| Crystal | Symmetry | Case | Method | Remark | Result |
|---|---|---|---|---|---|
| ordered SrIn₀.₅Al₃.₅ | #115 | - | r²SCAN | - | Al–Al nearest-neighbor distance 2.60 angstrom; distance between the nearest indium and aluminum atoms 2.75 angstrom; distance between the nearest strontium and aluminum atoms 3.45 angstrom |
| WSe₂ (tungsten selenide) | #187 | absolute temperature 300 K | r2SCAN+rVV10 | - | median mean free path of heat-carrying phonons 160 nm; κ-weighted median phonon speed 2.6 km s⁻¹; median τ of heat-carrying phonons 51 ps |
| MgTi₂(PO₄)₃ | #167 | - | r2SCAN+U shifted to the HSE06 gap | - | computed energy difference ΔE (absorption onset minus band gap) 0.01 eV; direct optical absorption onset E_onset at 10 μm⁻¹ 0.52 eV; direct optical absorption coefficient α at λ = 589 nm 0.00 per μm; η_max of an ideal 0.5 μm thick solar cell (direct transitions only) 3.9 % |
| ordered In₀.₂₅Ga₀.₇₅P₀.₇₅Sb₀.₂₅ | #156 | external pressure of 3 GPa | PBE0 | - | computed VBM–CBM gap 1.00 eV |
| RbGeH3 | P21/m | - | GGA-PBEsol | doubtful: two programs disagree under PBEsol | conduction-band effective mass 0.85 m0 |
| TiS₂ (titanium sulfide) | - | Ta incorporated on the Ti sublattice (Ta(Ti)) in a sheet, x_Ta = 6.25% | LDA | - | work function 5.89 eV |
| Y₃InO₆ (yttrium indium oxide) | #36 | - | r²SCAN | - | ΔH_f -3.31 eV per atom |
| TlUOBr4 | C2/m | - | HSE | - | computed smallest direct gap 2.78 eV |